Calculated properties

When Si1 Ti5 in P-62m, No. 189 is calculated with DFT (r2SCAN), the electrons per atom (filled shells, Ti 3d) is 3.0, the band centre from the Fermi level (filled shells, Ti 3d) is -1.48 eV, the electrons per atom (filled shells, Si 3p) is 3.2 and the band centre from the Fermi level (filled shells, Si 3p) is -3.46 eV.
We ran r²SCAN+rVV10 with HSE06 band edges on Nb5N6(0001)/GeF2(101) (remark: this method failed a lab check: a barrier's change between two metals on one substrate) and found that its electron barrier is 1.82 eV and its hole barrier is 3.32 eV.